Calculations on SrCrCuAs₂ [#119] with r2SCAN yield a resistivity times mean free path along worst axis of 41.4 ×10⁻¹⁶ Ω m² and a spin polarisation of current of 100 %.

Calculations on Mn₃Sn [#59] with r2SCAN yield a resistivity times mean free path along worst axis of 28.1 ×10⁻¹⁶ Ω m² and a spin polarisation of current of -37 %.

Calculations on CaMgPt [#189] with r2SCAN yield a resistivity times mean free path along worst axis of 22.0 ×10⁻¹⁶ Ω m².

With r2SCAN, we obtain for TaW₃B₄ [#25] a resistivity times mean free path along worst axis of 11.2 ×10⁻¹⁶ Ω m².